DFT results

tetragonal ordered Rb0.5K0.5CuF4 [I-4]
functional: r²SCAN
n(F 2p) per atom summed over filled states: 5.6
mean energy of the filled fluorine 2p states measured from the valence band edge: -1.98 eV